## orthorhombic nickel vanadium oxide NiVO4 (space group Imma, #74), +2.4% (001) biaxial strain
PBEsol+DMFT results
electronic specific-heat coefficient γ: 24.924 mJ/(mol K²)

## intermetallic RuFeIr3, (001)-cut slab, about 10 Å thick, orientation given in the ordered crystal's axes, with cobalt in place of the outermost iridium
PBEsol+DMFT results
electronic specific-heat coefficient γ: 32.430 mJ/(mol K²)

## orthorhombic CoInNiPdSb (space group Pmm2, #25), (1,1) superlattice
PBEsol+DMFT results
electronic specific-heat coefficient γ: 16.725 mJ/(mol K²)

## Ir6NiGa5, (001) film, about 13 Å thick ({110} on the underlying cubic axes), with Cd for the outermost Ga
PBEsol+DMFT results
electronic specific-heat coefficient γ: 31.01 mJ/(mol K²)

## TiCoSi (space group Pnma)
PBEsol+DMFT results
electronic specific-heat coefficient γ: 7.395 mJ/(mol K²)

## TiN (space group P-6m2), on the lattice of MoN
PBEsol+DMFT results
electronic specific-heat coefficient γ: 9.108 mJ/(mol K²)
experiment: unstrained TiN (Fm-3m): Sommerfeld coefficient = 2.5 mJ/(mol K²) (low-temperature specific heat)

## Sc6Co3In2Ga (space group Cmmm)
PBEsol+DMFT results
electronic specific-heat coefficient γ: 28.60 mJ/(mol K²)

## orthorhombic iron nitride FeN2 (space group Pnnm, #58)
PBEsol+DMFT results
remark: doubtful: differences from other cells or methods may come from unequal k-meshes, smearings or other settings
electronic specific-heat coefficient γ: 15.165 mJ/(mol K²)

## trigonal intermetallic IrNiCu (space group P3m1, #156), with the lattice vectors of CoNiCu
PBEsol+DMFT results
electronic specific-heat coefficient γ: 13.599 mJ/(mol K²)

## tetragonal intermetallic Y3Rh2Ag (space group P4/mmm, #123), -1.5% (001) biaxial strain
PBEsol+DMFT results
electronic specific-heat coefficient γ: 8.742 mJ/(mol K²)

## TiTa3Si2 (space group Fmm2), +1.5% biaxial strain in the (001) plane, other dimensions held
PBEsol+DMFT results
electronic specific-heat coefficient γ: 9.600 mJ/(mol K²)

## tetragonal barium nickel germanide BaNiGe3 (space group I4mm, #107)
PBEsol+DMFT results
electronic specific-heat coefficient γ: 4.530 mJ/(mol K²)